Calculated properties

Q: What does HSE06+BSE give for body-centered cubic Ar?
A: The binding energy E_b of the lowest-energy direct exciton is 2.477 eV, the E_opt (first bright exciton) is 7.708 eV and the real part of the complex refractive index at 589 nm with excitonic effects is 1.395.
Measurements on Ar (solid, Fm-3m) find an exciton binding energy of 2.1 eV (single crystal, n=1 Frenkel exciton) and a refractive index of 1.29 (at 488 nm, 60 K).

Task: estimate the G0W0+BSE result for ScAlO3 (Pmc2_1).
Answer: binding energy E_b of the lowest-energy direct exciton 0.710 eV and real part of the complex refractive index at 589 nm with excitonic effects 2.004

Q: What does G0W0+BSE give for HNiOCl (Cm) (two-up, one-down spin sequence)?
A: The binding energy E_b of the lowest-energy direct exciton is 4.597 eV and the E_opt (first bright exciton) is 5.320 eV.

Q: What does HSE06+BSE give for SrPbLaTaO6 (Cm) (on the lattice of BaSrLaTaO6) (remark: doubtful)?
A: The binding energy E_b of the lowest-energy direct exciton is 0.504 eV, the E_opt (first bright exciton) is 4.070 eV and the real part of the complex refractive index at 589 nm with excitonic effects is 2.388.

Task: estimate the evGW0+BSE result for CuBC4N4 (P-43m) (-4.5% uniaxial strain along [001], other dimensions held).
Answer: binding energy E_b of the lowest-energy direct exciton 1.530 eV, E_opt (first bright exciton) 4.365 eV and real part of the complex refractive index at 589 nm with excitonic effects 1.846

Q: What does HSE06+BSE give for CH7Ga3O (P-1)?
A: The binding energy E_b of the lowest-energy direct exciton is 1.188 eV and the E_opt (first bright exciton) is 2.668 eV.

Q: What does HSE06+BSE give for CsK2InCl6 (R3) (under biaxial strain of +2% in the (0001) plane)?
A: The binding energy E_b of the lowest-energy direct exciton is 2.003 eV, the E_opt (first bright exciton) is 3.714 eV and the real part of the complex refractive index at 589 nm with excitonic effects is 1.732.

Q: What does HSE06+BSE give for Mg4GeSiO8 (P3m1)?
A: The binding energy E_b of the lowest-energy direct exciton is 0.977 eV, the E_opt (first bright exciton) is 5.272 eV and the real part of the complex refractive index at 589 nm with excitonic effects is 1.710.